DFT results

monoclinic MgCa5Te6 (space group C2/m), Li on the Mg site, in the growth that favours it most | r2SCAN+rVV10 with HSE06 band edges | formation energy with Fermi level at valence band top (charge +1) 1.46 eV | formation energy with Fermi level at valence band top (charge 0) 0.84 eV | formation energy with Fermi level at valence band top (charge -1) 0.88 eV
orthorhombic CsOH (cesium hydroxide) (space group Pnma), Ca on the Cs site, in the growth that favours it most | r2SCAN with HSE06 band edges | formation energy with Fermi level at valence band top (charge +1) -1.92 eV
zinc-blende AlP (space group F-43m), Si on Al's site, in the growth that favours it most | r2SCAN with HSE06 band edges (remark: further charges may be stable) | formation energy with Fermi level at valence band top (charge +1) -1.26 eV
double perovskite TaNdSr2O6, Ta vacancy, in the growth that favours it most | r2SCAN with HSE06 band edges | formation energy with Fermi level at valence band top (charge +3) 2.87 eV | formation energy with Fermi level at valence band top (charge +2) 4.18 eV | formation energy with Fermi level at valence band top (charge 0) 7.40 eV | formation energy with Fermi level at valence band top (charge -1) 9.08 eV | formation energy with Fermi level at valence band top (charge -3) 13.17 eV | formation energy with Fermi level at valence band top (charge -5) 17.89 eV
rhombohedral InZnPS (space group R3m), In vacancy, in the growth that favours it most | r2SCAN with HSE06 band edges (remark: further charges may be stable) | formation energy with Fermi level at valence band top (charge +1) 1.35 eV | formation energy with Fermi level at valence band top (charge 0) 2.40 eV | formation energy with Fermi level at valence band top (charge -1) 3.06 eV | formation energy with Fermi level at valence band top (charge -2) 4.80 eV | formation energy with Fermi level at valence band top (charge -3) 6.22 eV
orthorhombic ordered Mg0.75Hg0.25O (space group Cmmm), Li on the Mg site, site 4f at 0.25 0.25 0.5, in equilibrium with the phases into which the crystal would decompose | r2SCAN with HSE06 band edges (remark: further charges may be stable) | formation energy with Fermi level at valence band top (charge +1) 1.16 eV | formation energy with Fermi level at valence band top (charge -1) 0.85 eV
tetragonal SrLaGaO4 (strontium lanthanum gallate) (space group I4mm), Sr on the La site, in the growth that favours it most | r2SCAN with HSE06 band edges | formation energy with Fermi level at valence band top (charge 0) 1.07 eV | formation energy with Fermi level at valence band top (charge -1) 1.91 eV
2H-SiC (space group P63mc), Al on Si's site, in the growth that favours it most | r2SCAN with HSE06 band edges | formation energy with Fermi level at valence band top (charge 0) 1.87 eV | formation energy with Fermi level at valence band top (charge -1) 2.03 eV